Calculated properties

## monoclinic La7Zn3 (space group C2/m)
r²SCAN results
La 5d orbital occupancy per atom: 2.5
occupied La 5d band center relative to the Fermi level: -1.10 eV
La 4f orbital occupancy per atom: 0.1
occupied La 4f band center relative to the Fermi level: -0.71 eV
Zn 3d orbital occupancy per atom: 9.9
occupied Zn 3d band center relative to the Fermi level: -7.00 eV

## tetragonal Y2FePtC (space group P4/mmm)
r²SCAN results
Y 4d orbital occupancy per atom: 2.0
occupied Y 4d band center relative to the Fermi level: -2.53 eV
Fe 3d orbital occupancy per atom: 6.7
occupied Fe 3d band center relative to the Fermi level: -2.21 eV
Pt 5d orbital occupancy per atom: 9.1
occupied Pt 5d band center relative to the Fermi level: -3.01 eV

## KIn4 (space group I4/mmm)
r²SCAN results
K 3p orbital occupancy per atom: 6.0
occupied K 3p band center relative to the Fermi level: -15.00 eV
In 5s orbital occupancy per atom: 1.1
occupied In 5s band center relative to the Fermi level: -5.42 eV
In 5p orbital occupancy per atom: 2.1
occupied In 5p band center relative to the Fermi level: -2.68 eV

## rhombohedral CrFe11Si4 (space group R-3m)
r²SCAN results
Cr 3d orbital occupancy per atom: 5.2
occupied Cr 3d band center relative to the Fermi level: -2.71 eV
Fe 3d orbital occupancy per atom: 6.9
occupied Fe 3d band center relative to the Fermi level: -2.52 eV
Si 3p orbital occupancy per atom: 3.2
occupied Si 3p band center relative to the Fermi level: -4.77 eV

## orthorhombic MgCoP (space group Pnma)
r²SCAN results
Co 3d orbital occupancy per atom: 8.1
occupied Co 3d band center relative to the Fermi level: -2.14 eV
P 3p orbital occupancy per atom: 4.3
occupied P 3p band center relative to the Fermi level: -5.00 eV

## LaCoSb (space group Cmcm)
r²SCAN results
Sb 5s orbital occupancy per atom: 1.5
occupied Sb 5s band center relative to the Fermi level: -9.83 eV
Sb 5p orbital occupancy per atom: 3.8
occupied Sb 5p band center relative to the Fermi level: -3.11 eV

## tetragonal Hf2TiPdN (space group P4/mmm)
r²SCAN results
N 2p orbital occupancy per atom: 4.1
occupied N 2p band center relative to the Fermi level: -5.62 eV

## monoclinic Sr2Mg2Bi3 (space group C2/m)
r2SCAN+rVV10 results
Bi 6s orbital occupancy per atom: 1.8
mean energy of the filled bismuth 6s states measured from the valence band edge: -10.64 eV
Bi 6p orbital occupancy per atom: 4.7
mean energy of the filled bismuth 6p states measured from the valence band edge: -2.06 eV

## triclinic Mn2NbV3O12 (space group P1)
r2SCAN+U results
Mn 3d orbital occupancy per atom: 5.1
mean energy of the filled manganese 3d states measured from the valence band edge: -2.65 eV
Nb 4d orbital occupancy per atom: 2.5
mean energy of the filled niobium 4d states measured from the valence band edge: -4.74 eV
V 3d orbital occupancy per atom: 2.9
mean energy of the filled vanadium 3d states measured from the valence band edge: -4.60 eV

## rhombohedral Cu2Cd3P10 (space group R3m)
r²SCAN results
Cu 3d orbital occupancy per atom: 9.7
mean energy of the filled copper 3d states measured from the valence band edge: -2.54 eV
Cd 4d orbital occupancy per atom: 10
mean energy of the filled cadmium 4d states measured from the valence band edge: -8.59 eV
P 3p orbital occupancy per atom: 3.7
mean energy of the filled phosphorus 3p states measured from the valence band edge: -4.05 eV

## monoclinic GaIrO4 (space group P2_1/c)
r²SCAN results
O 2p orbital occupancy per atom: 4.8
occupied O 2p band center relative to the Fermi level: -3.98 eV

## zircon-type PaSiO4
r²SCAN results
O 2p orbital occupancy per atom: 4.9
mean energy of the filled oxygen 2p states measured from the valence band edge: -6.14 eV